compound	symmetry	functional	result
tetragonal Pt2RuNb	#123	r²SCAN	unit cell volume (4 atoms) 60.56 Å³
trigonal Al3B3N4As2	#156	r²SCAN	unit cell volume (12 atoms) 133.6 Å³; volume per atom 11.13 Å³
Mg2TiO3	P-6m2	r2SCANh	unit cell volume 55.62 Å³; number of formula units Z 1; volume per atom 9.270 Å³
trigonal PtMo2S6	#164	rev-vdW-DF2	unit cell volume 163.3 Å³; number of formula units Z 1
monoclinic Sn2Cs4Te7	#5	r2SCAN+rVV10	unit cell volume (26 atoms) 1204 Å³
orthorhombic WZr3N4	#25	vdW-DF-C09	unit cell volume (Z = 1) 90.75 Å³; volume per atom 11.34 Å³
trigonal ordered Mg0.5Cd0.5S0.25Se0.75	#156	MACE-MPA-0 (machine-learned potential)	unit cell volume (8 atoms) 221.9 Å³
orthorhombic CrMo3B4	#38	r²SCAN	unit cell volume (16 atoms) 159.4 Å³
tetragonal zinc aluminum selenide	#111	LDA	unit cell volume 159.1 Å³; number of formula units Z 1; volume per atom 22.73 Å³
tetragonal ZrTi2SrO6	#123	PBEsol	unit cell volume 113.9 Å³; number of formula units Z 1; volume per atom 11.39 Å³
monoclinic ordered In0.75Al0.25Sb0.375P0.375As0.25	#8	r²SCAN	unit cell volume 906.1 Å³; number of atoms in the cell 32
tetragonal CoPd2Hf	#123	MS2	unit cell volume (4 atoms) 58.26 Å³; volume per atom 14.56 Å³